At the DFT (r2SCAN) level, Mg4HgS5 (space group R3m, #160) (remark: signs depend on the cell's orientation) shows an electro-optic coefficient r22 of -4.76 pm/V, an electro-optic coefficient r51 of -2.11 pm/V, an electro-optic coefficient r13 of -1.60 pm/V and an electro-optic coefficient r33 of 0.42 pm/V.
According to DFT (r2SCAN), Cu2MgSiSeS3 (space group Cm, #8) (remark: signs depend on the cell's orientation) has an electro-optic coefficient r31 of -0.15 pm/V, an electro-optic coefficient r11 of -0.14 pm/V, an electro-optic coefficient r62 of -0.11 pm/V and an electro-optic coefficient r21 of 0.03 pm/V.
At the DFT (r2SCAN) level, La4Bi2O9 (space group P1, #1) (remark: signs depend on the cell's orientation) shows an electro-optic coefficient r11 of -5.55 pm/V, an electro-optic coefficient r22 of -3.35 pm/V, an electro-optic coefficient r52 of 3.06 pm/V, an electro-optic coefficient r41 of 2.80 pm/V, an electro-optic coefficient r21 of -2.52 pm/V and an electro-optic coefficient r61 of -2.46 pm/V.
At the r2SCAN and r2SCAN+rVV10 level, CdZn3Se4 (space group P-4m2, #115) (remark: signs depend on the cell's orientation) shows an electro-optic coefficient r51 of 2.84 pm/V and an electro-optic coefficient r13 of 2.58 pm/V.
According to DFT (r2SCAN), InNbB2O6 (space group Pmn21) (remark: signs depend on the cell's orientation) has an electro-optic coefficient r51 of -12.5 pm/V, an electro-optic coefficient r33 of -4.74 pm/V, an electro-optic coefficient r42 of -1.68 pm/V, an electro-optic coefficient r23 of 1.15 pm/V and an electro-optic coefficient r13 of -0.68 pm/V.
At the DFT (r2SCAN) level, Ga2GeS (space group I-42d, #122) (remark: signs depend on the cell's orientation) shows an electro-optic coefficient r63 of 3.93 pm/V and an electro-optic coefficient r41 of 3.28 pm/V.
At the DFT (r2SCAN) level, BaGe4O9 (space group P321, #150) (remark: signs depend on the cell's orientation) shows an electro-optic coefficient r11 of 0.40 pm/V and an electro-optic coefficient r41 of 0.29 pm/V.
According to DFT (r2SCAN), SmZrF7 (space group P2_1, #4) (remark: signs depend on the cell's orientation) has an electro-optic coefficient r61 of 0.08 pm/V and an electro-optic coefficient r63 of 0.03 pm/V.
According to DFT (r2SCAN), CuCdAlS3 (space group Cm, #8) (remark: signs depend on the cell's orientation) has an electro-optic coefficient r11 of -2.39 pm/V, an electro-optic coefficient r33 of 2.38 pm/V, an electro-optic coefficient r23 of 2.05 pm/V, an electro-optic coefficient r42 of 1.45 pm/V, an electro-optic coefficient r31 of 1.00 pm/V and an electro-optic coefficient r13 of -0.81 pm/V.
At the DFT (r2SCAN) level, half-Heusler LiGaSi (remark: signs depend on the cell's orientation) shows an electro-optic coefficient r41 of -0.25 pm/V.
According to DFT (r2SCAN), PdSi3P4 (space group I-42m, #121) (remark: signs depend on the cell's orientation) has an electro-optic coefficient r41 of 0.49 pm/V and an electro-optic coefficient r63 of -0.10 pm/V.
According to DFT (r2SCAN), CaCu2SiS4 (space group I-42m, #121) (remark: signs depend on the cell's orientation) has an electro-optic coefficient r41 of 1.88 pm/V and an electro-optic coefficient r63 of 0.93 pm/V.
According to DFT (r2SCAN), Ba2(TeO2)(TeO3) (space group Pm, #6) (remark: signs depend on the cell's orientation) has an electro-optic coefficient r31 of 0.40 pm/V, an electro-optic coefficient r11 of -0.28 pm/V, an electro-optic coefficient r51 of 0.17 pm/V and an electro-optic coefficient r21 of -0.13 pm/V.
According to r2SCAN and r2SCAN+rVV10, GaAlTeS (space group P3m1) (remark: signs depend on the cell's orientation) has an electro-optic coefficient r22 of -1.65 pm/V, an electro-optic coefficient r51 of 1.51 pm/V, an electro-optic coefficient r33 of -1.09 pm/V and an electro-optic coefficient r13 of 0.65 pm/V.
According to r2SCAN and r2SCAN+rVV10, W3MoSe2S6 (space group P-6m2) (remark: signs depend on the cell's orientation) has an electro-optic coefficient r22 of -0.17 pm/V.
According to DFT (r2SCAN), ZnMo2O7 (space group P2_1, #4) (remark: signs depend on the cell's orientation) has an electro-optic coefficient r22 of -10.8 pm/V, an electro-optic coefficient r52 of 2.83 pm/V, an electro-optic coefficient r12 of -2.20 pm/V, an electro-optic coefficient r61 of -1.43 pm/V, an electro-optic coefficient r32 of -1.06 pm/V and an electro-optic coefficient r43 of -0.96 pm/V.
At the r2SCAN and r2SCAN+rVV10 level, ZnGa2Te3Se (space group P1, #1) (remark: signs depend on the cell's orientation) shows an electro-optic coefficient r61 of -0.35 pm/V, an electro-optic coefficient r12 of -0.33 pm/V, an electro-optic coefficient r13 of -0.28 pm/V, an electro-optic coefficient r62 of 0.20 pm/V, an electro-optic coefficient r33 of 0.20 pm/V and an electro-optic coefficient r21 of 0.16 pm/V.
According to r2SCAN and r2SCAN+rVV10, ZnIn2TeSe3 (space group P1) (remark: signs depend on the cell's orientation) has an electro-optic coefficient r63 of 4.73 pm/V, an electro-optic coefficient r52 of 4.23 pm/V, an electro-optic coefficient r41 of 4.10 pm/V, an electro-optic coefficient r13 of 0.84 pm/V, an electro-optic coefficient r43 of 0.84 pm/V and an electro-optic coefficient r22 of 0.81 pm/V.
According to r2SCAN and r2SCAN+rVV10, BPS4 (space group I222, #23) (remark: signs depend on the cell's orientation) has an electro-optic coefficient r41 of 2.30 pm/V, an electro-optic coefficient r52 of 1.08 pm/V and an electro-optic coefficient r63 of 1.01 pm/V.
At the DFT (r2SCAN) level, NaGe2N3 (space group Cmc2_1, #36) (remark: signs depend on the cell's orientation) shows an electro-optic coefficient r13 of -0.74 pm/V, an electro-optic coefficient r23 of -0.73 pm/V, an electro-optic coefficient r33 of 0.66 pm/V, an electro-optic coefficient r51 of -0.64 pm/V and an electro-optic coefficient r42 of -0.38 pm/V.
At the r2SCAN and r2SCAN+rVV10 level, CaAg2SnS4 (space group I-42m, #121) (remark: signs depend on the cell's orientation) shows an electro-optic coefficient r41 of 4.02 pm/V and an electro-optic coefficient r63 of 2.41 pm/V.
At the DFT (r2SCAN) level, beta-Li2BeSiO4 (remark: signs depend on the cell's orientation) shows an electro-optic coefficient r23 of 0.10 pm/V, an electro-optic coefficient r13 of -0.10 pm/V, an electro-optic coefficient r42 of 0.09 pm/V and an electro-optic coefficient r33 of -0.02 pm/V.
According to DFT (r2SCAN), MgIn2SnO6 (space group R3, #146) (remark: signs depend on the cell's orientation) has an electro-optic coefficient r13 of -1.31 pm/V, an electro-optic coefficient r33 of -0.65 pm/V, an electro-optic coefficient r11 of -0.56 pm/V, an electro-optic coefficient r22 of -0.28 pm/V, an electro-optic coefficient r51 of -0.03 pm/V and an electro-optic coefficient r41 of -0.01 pm/V.
At the DFT (r2SCAN) level, Sr3La(CN2)2F5 (space group Cm, #8) (remark: signs depend on the cell's orientation) shows an electro-optic coefficient r11 of -1.06 pm/V, an electro-optic coefficient r33 of 0.99 pm/V, an electro-optic coefficient r13 of -0.92 pm/V and an electro-optic coefficient r53 of -0.05 pm/V.
According to DFT (r2SCAN), Ca2MgCrN4 (space group Pmn2_1, #31) (remark: signs depend on the cell's orientation) has an electro-optic coefficient r33 of 2.70 pm/V, an electro-optic coefficient r23 of -0.67 pm/V, an electro-optic coefficient r51 of -0.66 pm/V, an electro-optic coefficient r42 of -0.23 pm/V and an electro-optic coefficient r13 of -0.21 pm/V.
According to DFT (r2SCAN), CaZnOS (space group P6_3mc, #186) (remark: signs depend on the cell's orientation) has an electro-optic coefficient r33 of 3.12 pm/V, an electro-optic coefficient r13 of 0.67 pm/V and an electro-optic coefficient r51 of 0.47 pm/V.
According to DFT (r2SCAN), Ca2InGaS5 (space group Cmc21) (remark: signs depend on the cell's orientation) has an electro-optic coefficient r23 of 2.12 pm/V, an electro-optic coefficient r13 of 1.75 pm/V, an electro-optic coefficient r51 of 0.56 pm/V, an electro-optic coefficient r42 of -0.34 pm/V and an electro-optic coefficient r33 of 0.34 pm/V.
According to r2SCAN and r2SCAN+rVV10, MoTe2 (space group P-6m2, #187) (remark: signs depend on the cell's orientation) has an electro-optic coefficient r22 of -0.18 pm/V.
At the DFT (r2SCAN) level, LaTaN3 (space group Cm, #8) (remark: signs depend on the cell's orientation) shows an electro-optic coefficient r11 of 8.88 pm/V, an electro-optic coefficient r21 of 7.30 pm/V, an electro-optic coefficient r31 of 6.45 pm/V, an electro-optic coefficient r62 of 4.98 pm/V, an electro-optic coefficient r53 of 2.44 pm/V and an electro-optic coefficient r51 of 1.36 pm/V.
According to r2SCAN and r2SCAN+rVV10, Ag2SiTe3 (space group Cmc2_1, #36) (remark: signs depend on the cell's orientation) has an electro-optic coefficient r33 of -8.59 pm/V, an electro-optic coefficient r51 of 5.11 pm/V, an electro-optic coefficient r13 of 5.03 pm/V, an electro-optic coefficient r23 of 4.66 pm/V and an electro-optic coefficient r42 of 4.27 pm/V.
At the r2SCAN and r2SCAN+rVV10 level, SbBO3 (space group Cc) (remark: signs depend on the cell's orientation) shows an electro-optic coefficient r33 of -7.13 pm/V, an electro-optic coefficient r51 of -3.64 pm/V, an electro-optic coefficient r13 of -3.43 pm/V, an electro-optic coefficient r23 of -2.89 pm/V, an electro-optic coefficient r42 of -2.12 pm/V and an electro-optic coefficient r21 of -1.79 pm/V.